Simulation summary

Compound	Space group	Theory	Result
CoCuIrTi	F-43m	PET-OMat-S (machine-learned potential)	cell volume V 212.3 Å³; number of atoms in the cell 16
Ag2Bi2SbSn	Cm	HSE06	cell volume V (Z = 2) 331.8 Å³
B4Nb3Rh2	Immm	r2SCAN	cell volume V (Z = 2) 202.1 Å³; volume per atom 11.23 Å³
Sc2Te3	R-3c	r2SCAN	cell volume V (hexagonal axes) 918.3 Å³; number of atoms in the cell 30
NbSbO4	Cc	r2SCAN	cell volume V (24 atoms) 329.5 Å³
MoSTe	F-43m	HSE12	cell volume V 1066 Å³; number of atoms in the cell 48
HgK3P2Rb	R3m	PET-MAD-S 1.6 (machine-learned potential)	cell volume V (hexagonal axes) 770.5 Å³; number of formula units Z 3
B2CeOs2	I4/mmm	r2SCAN	cell volume V 153.1 Å³; number of formula units Z 2
C16H19NO4	P2_1	r2SCAN+rVV10	cell volume V 712.0 Å³; number of formula units Z 2
N3Ti4V	C2/m	r2SCAN	cell volume V 361.9 Å³; number of atoms in the cell 32
HgO2Pr2	I4/mmm	r2SCAN	cell volume V 215.5 Å³; number of formula units Z 2
Pb2SbTe8Y3	C2/m	r2SCAN+rVV10	cell volume V 994.3 Å³; number of formula units Z 2
Al3As3Ga3PSb2	P31m	PBEsol	cell volume V 289.8 Å³; number of atoms in the cell 12
Ge2Sc	Fmmm	HSE06	cell volume V 223.2 Å³; number of atoms in the cell 12; volume per atom 18.60 Å³
H4Ti2Zr	Fd-3m	PBEsol	cell volume V (Z = 8) 524.2 Å³
Mg5S4Se	R3m	PBEsol	cell volume V (hexagonal axes) 697.4 Å³; number of atoms in the cell 30
W2Al	I4/mcm	HSE12s	cell volume V (12 atoms) 180.9 Å³
IrRh2Zr3	Cmmm	r2SCAN	cell volume V 212.8 Å³; number of atoms in the cell 12; volume per atom 17.73 Å³
Ba5SrSO5	Cm	HSE06	cell volume V (24 atoms) 539.7 Å³
HfSb2Ti2Zr	I4mm	r2SCAN	cell volume V 245.0 Å³; number of formula units Z 2
MnSeTe	P3m1	LDA	cell volume V (3 atoms) 61.09 Å³
O2U	Fm-3m	r2SCAN+D3	cell volume V 162.4 Å³; number of atoms in the cell 12; volume per atom 13.53 Å³
Cs3H2I	P-3m1	r2SCAN+rVV10	cell volume V 233.0 Å³; number of atoms in the cell 6; volume per atom 38.83 Å³
Rb2AgLaCl6	Fm-3m	PET-OMat-S+D3(BJ) (machine-learned potential)	cell volume V (40 atoms) 1281 Å³